- Ti3ZrC3 [Cmcm]: HSE06 cell volume V (Z = 4) 338.2 Å³, volume per atom 12.08 Å³
- BiBr$_5$CdClIn [P1]: r2SCAN+SOC cell volume V 319.5 Å³, number of atoms in the cell 9, volume per atom 35.50 Å³
- Mn$_6$Po$_4$Sn [I4/mmm]: r2SCAN+rVV10 cell volume V (Z = 2) 619.5 Å³
- strontium calcium chromium oxide SrCaCr$_2$O$_5$ [Pmmm]: PET-OMat-S (machine-learned potential) (remark: not the ground state) cell volume V 116.0 Å³, number of atoms in the cell 9, volume per atom 12.89 Å³
- marshite (CuI): r2SCAN+rVV10 cell volume V 213.9 Å³, number of formula units Z 4, volume per atom 26.74 Å³
- Rh2InSn3 [Fmm2]: HSE06 cell volume V (24 atoms) 467.2 Å³, volume per atom 19.47 Å³
- Ag$_8$BrIn$_8$Se$_8$Te$_7$ [C2]: HSEsol cell volume V (Z = 2) 1923 Å³
- BiI3-type Br$_3$V: r2SCAN+rVV10 cell volume V (hexagonal axes) 655.2 Å³, number of atoms in the cell 24, volume per atom 27.30 Å³
- nickel gallium germanide Ni$_2$GaGe [P2$_1$]: r²SCAN cell volume V (Z = 2) 99.04 Å³
- titanium hafnium copper germanide TiHfCu$_2$Ge$_4$ [P4mm]: GGA-PBEsol cell volume V (8 atoms) 121.5 Å³
- AlCoGeRu [P4mm]: MACE-MPA-0 (machine-learned potential) cell volume V (Z = 1) 50.81 Å³, volume per atom 12.70 Å³
- CaU2O6 [C2/c]: r²SCAN cell volume V 466.9 Å³, number of formula units Z 4